Computed values

Q: What does rev-vdW-DF2 give for SbS (P3̄m1, #164)?
A: The volume of the conventional unit cell (Z = 6) is 306.6 Å³ and the volume per atom is 25.55 Å³.

Task: estimate the PBEsol result for Fe₄ScSi₂ (P4₂/mnm, #136).
Answer: volume of the conventional unit cell (Z = 2) 171.0 Å³